Formula	Space group	Theory	Onset of direct absorption at 1 per μm [eV]	Calculated onset above band gap [eV]	Onset of direct absorption at 10 per μm [eV]	Direct absorption at 589 nm [per μm]	Efficiency of an ideal solar cell 0.5 μm thick by direct absorption [%]
AgSbF4	I4_1md	r2SCAN shifted to the HSE06 gap	4.09	0.58	4.48	0.00	0.0
Hf5Rb4O12	P-3m1	r2SCAN shifted to the HSE06 gap	5.54	0.32	6.15	0.00	0.0
YbNaRb2F6	R-3	r2SCAN shifted to the HSE06 gap	8.99	2.21	10.43	0.00	0.0
C13H11BF2N2O	P-1	r2SCAN+rVV10 shifted to the HSE06 gap	3.41	0.02	3.43	0.00	1.6
AuRbS3	C2/c	r2SCAN+rVV10 shifted to the HSE06 gap	2.98	0.21	3.14	0.00	4.5
YbO2H2Cl	Pnma	r2SCAN+rVV10 shifted to the HSE06 gap	4.03	0.02	4.24	0.00	0.0
CaHf15O31	P1	r2SCAN shifted to the HSE06 gap	5.28	0.17	6.47	0.00	0.0
C6H14N4O6	P21/c	r2SCAN+rVV10 shifted to the HSE06 gap	4.78	0.06	5.82	0.00	0.0
Cd2VO7P	Cm	r2SCAN shifted to the HSE06 gap	4.58	0.16	4.70	0.00	0.0
TlCd2F5	Cmcm	r2SCAN shifted to the HSE06 gap	5.06	0.74	5.22	0.00	0.0
AgScC2O6	C2/c	r2SCAN shifted to the HSE06 gap	5.18	0.25	5.98	0.00	0.0
Li3MnNbO6	C2	r2SCAN+U shifted to the HSE06 gap	3.97	0.21	4.25	0.00	0.0
CrGaNa2F8	Cmmm	r2SCAN+U shifted to the HSE06 gap	7.48	2.26	7.66	0.00	0.0
PuAgLi2Cl6	R3	r2SCAN shifted to the HSE06 gap	4.55	0.92	6.20	0.00	0.2
RuBa3KO6	R-3c	r2SCAN shifted to the HSE06 gap	2.90	0.02	2.98	0.00	4.0
C18H17ClO2S	P-1	r2SCAN+rVV10 shifted to the HSE06 gap	4.09	0.03	4.36	0.00	0.0